We ran r2SCAN on VTc$_{2}$Ge [Fm$\bar{3}$m] and found that its total magnetic moment is 0.00 μB per formula unit.